compound  symmetry  functional  result  measured
GaNi8  I4/mmm  r2SCAN + spin-orbit coupling  magnetocrystalline anisotropy constant -0.37 MJ/m³; MAE -0.028 meV per magnetic atom; total spin magnetisation (μ₀M_spin) 0.51 T  -
B4Co5Sr2  Fmmm  r2SCAN + spin-orbit coupling  magnetocrystalline anisotropy constant 0.028 MJ/m³; MAE 0.0076 meV per magnetic atom  -
Fe8VZr3  R3m  r2SCAN + spin-orbit coupling  magnetocrystalline anisotropy constant 0.27 MJ/m³; MAE 0.032 meV per magnetic atom; μ₀H_a 0.76 T; hardness parameter κ 0.65; upper bound on (BH)_max 156 kJ/m³; total spin magnetisation (μ₀M_spin) 0.89 T  -
troilite (iron monosulfide)  P-62c  r2SCAN + spin-orbit coupling  magnetocrystalline anisotropy constant -0.51 MJ/m³; MAE -0.096 meV per magnetic atom  FeS (NiAs type, P63/mmc): magnetic anisotropy constant = 0.01 MJ/m³
CaMnSn  P4/nmm  r2SCAN + spin-orbit coupling  magnetocrystalline anisotropy constant 0.64 MJ/m³; MAE 0.30 meV per magnetic atom  -
CaFeGe2Pd  I-4m2  r2SCAN + spin-orbit coupling  magnetocrystalline anisotropy constant -0.93 MJ/m³; MAE -0.53 meV per magnetic atom  -
AgCrPd6  P4/mmm  r2SCAN + spin-orbit coupling  magnetocrystalline anisotropy constant -0.48 MJ/m³; MAE -0.36 meV per magnetic atom  -
CrF6Ra  C2/m  r2SCAN + spin-orbit coupling  magnetocrystalline anisotropy constant 0.049 MJ/m³; MAE 0.036 meV per magnetic atom; total spin magnetisation (μ₀M_spin) 0.20 T  -
Mo2S4V  C2/m  r2SCAN + spin-orbit coupling  magnetocrystalline anisotropy constant 0.51 MJ/m³; MAE 0.37 meV per magnetic atom  -
Cr2O4Ti  I41/amd  r2SCAN + spin-orbit coupling  magnetocrystalline anisotropy constant 1.29 MJ/m³; MAE 0.35 meV per magnetic atom  -
chromium monoboride  Pnma  r2SCAN + spin-orbit coupling  magnetocrystalline anisotropy constant 0.24 MJ/m³; MAE 0.025 meV per magnetic atom  -
V4MoMn  P-3m1  r2SCAN + spin-orbit coupling  magnetocrystalline anisotropy constant 0.96 MJ/m³; MAE 0.16 meV per magnetic atom  -
Cs2MnO4Si  Cmc21  r2SCAN + spin-orbit coupling  magnetocrystalline anisotropy constant 0.022 MJ/m³; MAE 0.021 meV per magnetic atom  -